Computed values

thallium cadmium vanadium fluoride Tl3Cd2VF9 [P-3m1] by r2SCAN+U → formation energy from the elements -2.4 eV atom⁻¹
GaF3 (gallium(III) fluoride) [Im-3] by r2SCAN → formation energy from the elements -2.9 eV atom⁻¹ [observed: GaF3 (hexagonal, R-3c): formation enthalpy -1163 kJ/mol]